Nb₂AcCsO₇ in No. 123; r2SCAN, harmonic, at constant volume; harmonic heat capacity at 298 K by r2SCAN 220 J/(mol K)